Calculated properties

At the r2SCAN level, tetragonal Li4FeSb2 (space group #93) shows a ρ of 4.23 g/cm^3, a formation energy with respect to competing phases of 136 meV atom⁻¹ and a cohesive energy of the solid of 2.73 eV atom⁻¹.